Formula  Space group  System  Functional  Remark  Result
Pb3ZrTi2O9  Pm  +0.8% uniaxial strain along [001]  PET-MAD-S 1.6 (machine-learned potential)  -  strain energy Es 0.391 meV atom⁻¹; stress along the uniaxial loading direction (positive for tension) 1.095 GPa
NiPt2Au9  C2/m  +3% biaxial strain in the (001) plane  PET-OMat-S (machine-learned potential)  -  strain energy Es 10.69 meV atom⁻¹; average in-plane stress (σxx + σyy)/2 (tensile > 0) 3.022 GPa
Cl2HgSSb2Se  #8  +1% biaxial strain in the (100) plane  PET-OMat-S (machine-learned potential)  doubtful: it relaxed to a cell whose proportions differ from the given one's by over 8%  strain energy Es 0.509 meV atom⁻¹; average in-plane stress (σxx + σyy)/2 (tensile > 0) 0.241 GPa
Ba4MgAgSn4  Cm  +4.5% shear strain between [100] and [010]  MACE-MPA-0 (machine-learned potential)  -  strain energy Es 3.564 meV atom⁻¹; shearing stress 0.717 GPa
delafossite CuO2Y  #166  +1.2% biaxial strain in the (10-10) plane  PET-OMAD-S (machine-learned potential)  -  strain energy Es 3.588 meV atom⁻¹; average in-plane stress (σxx + σyy)/2 (tensile > 0) 3.089 GPa
Mg2Hg2S3Se  R3m  -3% biaxial strain in the (11-20) plane, other dimensions held  MACE-MPA-0 (machine-learned potential)  -  strain energy Es 16.95 meV atom⁻¹; average in-plane stress (σxx + σyy)/2 (tensile > 0) -3.676 GPa
carbon  #166  +1.2% shear strain between [1-100] and [0001]  r2SCAN+rVV10  doubtful: the cell may not be fully relaxed  strain energy Es -0.026 meV atom⁻¹; shearing stress -0.044 GPa
InPbSb  #186  +1.5% biaxial strain in the (0001) plane  r2SCAN  -  strain energy Es 2.767 meV atom⁻¹; average in-plane stress (σxx + σyy)/2 (tensile > 0) 0.864 GPa